Simulation summary

CrN<sub>5</sub>Sr<sub>6</sub> in P6<sub>3</sub>/mcm, no. 193 was studied in r2SCAN, where its V<sub>zz</sub> at the Sr nucleus equals 8.98 ×10²¹ V/m², its electric field gradient asymmetry η at the strontium nucleus equals 0.23, its Sr NQCC (absolute value) equals 66.2 MHz, its highest zero-field quadrupole resonance frequency of the Sr nuclei equals 11.0 MHz, its V<sub>zz</sub> at the Cr nucleus equals -7.54 ×10²¹ V/m² and its electric field gradient asymmetry η at the chromium nucleus equals 0.96.
Within r²SCAN+rVV10, ordered Cs<sub>1.5</sub>Rb<sub>0.5</sub>HgCl<sub>4</sub> in P-3m1, no. 164 is found to have a V<sub>zz</sub> at the Rb nucleus of -4.61 ×10²¹ V/m², an electric field gradient asymmetry η at the rubidium nucleus of 0.00, a Rb NQCC (absolute value) of 14.9 MHz and a highest zero-field quadrupole resonance frequency of the Rb nuclei of 7.44 MHz.
Within r²SCAN+rVV10, OPb in Pmn2<sub>1</sub>, no. 31 is found to have a V<sub>zz</sub> at the Pb nucleus of -44.7 ×10²¹ V/m², an electric field gradient asymmetry η at the lead nucleus of 0.17, a V<sub>zz</sub> at the O nucleus of -2.23 ×10²¹ V/m², an electric field gradient asymmetry η at the oxygen nucleus of 0.67, an O NQCC (absolute value) of 1.38 MHz and a highest zero-field quadrupole resonance frequency of the O nuclei of 0.386 MHz.
Within r2SCAN, MoRu5Ga4 in P4/mmm is found to have a V<sub>zz</sub> at the Mo nucleus of 6.07 ×10²¹ V/m², an electric field gradient asymmetry η at the molybdenum nucleus of 0.00, a Mo NQCC (absolute value) of 3.23 MHz and a highest zero-field quadrupole resonance frequency of the Mo nuclei of 0.968 MHz.
AsCdPSn in I2<sub>1</sub>2<sub>1</sub>2<sub>1</sub>, no. 24 was studied in r²SCAN+rVV10, where its V<sub>zz</sub> at the Cd nucleus equals -3.52 ×10²¹ V/m², its electric field gradient asymmetry η at the cadmium nucleus equals 0.10, its V<sub>zz</sub> at the Sn nucleus equals 1.02 ×10²¹ V/m², its electric field gradient asymmetry η at the tin nucleus equals 0.80, its V<sub>zz</sub> at the As nucleus equals -15.3 ×10²¹ V/m² and its electric field gradient asymmetry η at the arsenic nucleus equals 0.72.
Within r2SCAN, Al<sub>2</sub>MgSc<sub>6</sub> in P4<sub>2</sub>/mnm, no. 136 is found to have a V<sub>zz</sub> at the Mg nucleus of -1.82 ×10²¹ V/m², an electric field gradient asymmetry η at the magnesium nucleus of 0.41, a Mg NQCC (absolute value) of 8.77 MHz, a highest zero-field quadrupole resonance frequency of the Mg nuclei of 2.55 MHz, a V<sub>zz</sub> at the Al nucleus of -0.21 ×10²¹ V/m² and an electric field gradient asymmetry η at the aluminum nucleus of 0.41.
ErMn<sub>2</sub>Si<sub>2</sub> in I4/mmm, no. 139 was studied in r2SCAN, where its V<sub>zz</sub> at the Mn nucleus equals 0.92 ×10²¹ V/m², its electric field gradient asymmetry η at the manganese nucleus equals 0.00, its Mn NQCC (absolute value) equals 7.32 MHz, its highest zero-field quadrupole resonance frequency of the Mn nuclei equals 2.20 MHz, its V<sub>zz</sub> at the Si nucleus equals 1.64 ×10²¹ V/m² and its electric field gradient asymmetry η at the silicon nucleus equals 0.00.
C5H8N6OS2 in P-1 was studied in r²SCAN+rVV10, where its V<sub>zz</sub> at the O nucleus equals -14.5 ×10²¹ V/m², its electric field gradient asymmetry η at the oxygen nucleus equals 0.40, its O NQCC (absolute value) equals 8.97 MHz and its highest zero-field quadrupole resonance frequency of the O nuclei equals 2.61 MHz.